Simulation summary

formula, symmetry, system, theory, result
orthorhombic AlMg2CuSe4, Pmn2_1, temperature: 300, Boltzmann equation in r2SCAN, "mean phonon thermal conductivity at 300 K calculated with the r2SCAN functional 4.5 W m-1 K-1; lattice thermal conductivity along the least conductive direction at 300 K (BTE, r2SCAN) 4.19 W m-1 K-1; lattice thermal conductivity anisotropy ratio κ_max/κ_min at 300 K (BTE, r2SCAN) 1.19; average relative linewidth ⟨Γ/ω⟩ at 300 K from the r2SCAN phonon Boltzmann equation 1.85 %; ratio of coherence conductivity κc to total lattice thermal conductivity κL at 300 K (BTE with the r2SCAN functional) 3.04 %"
orthorhombic Rb5OIBr2, Immm, -, r2SCAN+rVV10, shear modulus 7.5 GPa; Young modulus 19.3 GPa; Poisson's ratio (μ) 0.29; ρ 3.55 g/cm3; bulk modulus −V(∂P/∂V) 15.1 GPa; universal anisotropy 1.3
Pt2InSb, Pbcm, -, r²SCAN, DOS at EF with SOC 0.38 per eV per atom
tetragonal Y2O6Se, I4_1/acd, -, r2SCAN shifted to the HSE06 gap, zero-frequency electronic refractive index 1.90; high-frequency dielectric constant 3.62; refractive index n (λ = 589 nm) 1.93; birefringence Δn at long wavelengths 0.032; birefringence Δn at 589 nm 0.036; Abbe value 45
hexagonal Mn2Ta, P6_3/mmc, -, HSE06, m_spin(Ta) 0.15 μ_B; m_spin(Mn) 3.88 μ_B
orthorhombic Ga2GeO4F2, Pnma, at 600 K, r²SCAN, intragrain lattice thermal conductivity along a for a grain size of 100 nm 4.0 W m-1 K-1; lattice thermal conductivity along the b axis within a single 100 nm grain 4.0 W m-1 K-1; κL ∥ c (within one 100 nm grain) 4.1 W m-1 K-1
monoclinic PuRb2CsI8, P2/m, -, r2SCAN+U, distance between the nearest plutonium and iodine atoms 3.02 Å; nearest-neighbour I–I distance 3.23 Å; distance between the nearest rubidium and iodine atoms 3.68 Å; distance between the nearest cesium and iodine atoms 4.04 Å
Rb3Y2ScTe6, C2/m, -, r2SCAN+rVV10, distance between the nearest scandium and tellurium atoms 2.98 Å; distance between the nearest yttrium and tellurium atoms 3.09 Å; distance between the nearest rubidium and tellurium atoms 3.58 Å